Computed values

When Pb2SeS in P4/mmm is calculated with GGA-PBEsol, the unit cell volume is 113.5 Å³ and the number of atoms in the cell is 4.
We ran r²SCAN on CsCl-type IrGa in Pm-3m and found that its volume of the conventional unit cell is 27.78 Å³, its number of formula units Z is 1 and its volume per atom is 13.89 Å³.
We ran SevenNet-l3i5 (machine-learned potential) on CrAg3 in I4/mmm and found that its cell volume is 283.1 Å³, its number of formula units Z is 4 and its volume per atom is 17.69 Å³.
We ran GGA-PBEsol on AlB$_{2}$Mn$_{2}$ MAB phase and found that its cell volume is 88.87 Å³ and its number of atoms in the cell is 10.
We ran r²SCAN on Ba$_{4}$Ni in Pm$\bar{3}$m and found that its conventional cell volume (5 atoms) is 253.9 Å³.
When monoclinic Cl$_{6}$Na$_{3}$Y in P2$_{1}$/c is calculated with r2SCAN+rVV10, the volume of the conventional unit cell is 483.2 Å³ and the number of atoms in the cell is 20.
When Cs2TeCl4I2 in I4/mmm is calculated with SevenNet-l3i5 (machine-learned potential), the unit-cell volume (Z = 2) is 713.4 Å³.
When AsGaInN in P3m1 is calculated with WC, the cell volume is 77.19 Å³ and the number of formula units Z is 1.
When Nb$_{4}$NiP in P4/mcc is calculated with r²SCAN, the unit cell volume (12 atoms) is 187.2 Å³ and the volume per atom is 15.60 Å³.
We ran PW91 on zinc-blende GaSb and found that its cell volume is 238.6 Å³ and its number of atoms in the cell is 8.
When S$_{6}$Sn$_{2}$Ti in P$\bar{3}$1m is calculated with HSE06+D3(BJ), the volume of the unit cell (Z = 1) is 187.3 Å³.
We ran PET-OMAD-S (machine-learned potential) on AlGa$_{2}$P$_{3}$ in Pmm2 and found that its unit cell volume is 242.8 Å³ and its number of formula units Z is 2.